First-principles data

## β-antimony tribromide
r2SCAN+D4 results
volume of the unit cell: 552.2 Å³
number of formula units Z: 4

## Pt4GeSi3 [Pm]
CHGNet 0.3.0 (machine-learned potential) results
remark: doubtful: it relaxed to a cell whose proportions differ from the given one's by over 8%
volume of the unit cell (8 atoms): 130.2 Å³
volume per atom: 16.27 Å³

## TiGe [Fm3̄m]
PET-OMat-S (machine-learned potential) results
volume of the unit cell (Z = 4): 140.2 Å³

## chromium monogermanide (CrGe) [P2₁3]
r²SCAN results
volume of the unit cell (8 atoms): 117.3 Å³
volume per atom: 14.66 Å³

## RbMg₄Sb₃ [P4/mmm]
PBE0 results
volume of the unit cell: 250.2 Å³
number of formula units Z: 1
volume per atom: 31.28 Å³

## β-indium monoselenide
MACE-MPA-0+D3(BJ) (machine-learned potential) results
volume of the unit cell: 242.8 Å³
number of atoms in the cell: 8

## lithia (Li₂O) [Fm3̄m]
r²SCAN results
volume of the unit cell: 95.60 Å³
number of atoms in the cell: 12

## IrCo₂Ni [Pmmm]
GGA-PBE results
remark: not the ground state
volume of the unit cell: 47.67 Å³
number of formula units Z: 1

## Sn₃Si [P4̄m2]
GFN1-xTB (tight binding) results
volume of the unit cell: 122.6 Å³
number of atoms in the cell: 4

## Eu₄Be₃Ge₃F₂ [R3m]
r²SCAN results
volume of the unit cell (hexagonal axes): 690.8 Å³
number of formula units Z: 3

## Hg2Tl4SeS [P2/m]
GGA-PBEsol results
volume of the unit cell: 228.1 Å³
number of formula units Z: 1
volume per atom: 28.52 Å³

## WMo [P4₂/mmc]
HSE results
volume of the unit cell: 126.9 Å³
number of formula units Z: 4